Computed values

[TPSSh] orthorhombic In2AlBP4 (Amm2): conventional cell volume = 328.3 Å³, number of atoms in the cell = 16
[r2SCAN] tetragonal ZrPH (P4/nmm): conventional cell volume = 77.52 Å³, number of formula units Z = 2